Simulation summary

Formula & Space group & Method & Result \\
\hline
AlZn3Cd2 & R-3m & PBEsol & volume of the conventional unit cell (hexagonal axes, Z = 3) 311.3 Å³ \\
Re & P63/mmc & EAM (force field) & volume of the conventional unit cell 59.00 Å³; number of atoms in the cell 4 \\
Sn2CuNiCo & P3m1 & r2SCAN & volume of the conventional unit cell 77.73 Å³; number of atoms in the cell 5 \\
La4RhAg3 & Pmm2 & BEEF-vdW & volume of the conventional unit cell 227.8 Å³; number of atoms in the cell 8 \\
Sc2YN3 & P-3m1 & PET-OMAD-S+D3(BJ) (machine-learned potential) & volume of the conventional unit cell 71.23 Å³; number of formula units Z 1; volume per atom 11.87 Å³ \\
W3Nb & Cmmm & SevenNet-0 (machine-learned potential) & volume of the conventional unit cell (Z = 2) 134.1 Å³ \\
InPd3Ca2 & R-3m & PBEsol & volume of the conventional unit cell (hexagonal axes, 18 atoms) 355.2 Å³ \\
Ag6AsPO8 & P23 & MACE-MPA-0 (machine-learned potential) & volume of the conventional unit cell (16 atoms) 237.6 Å³ \\